First-principles data

Crystal  Symmetry  Theory  Volume of the conventional unit cell (10 atoms) [Å³]
PbZr2O2  I4/mmm  r²SCAN  163.0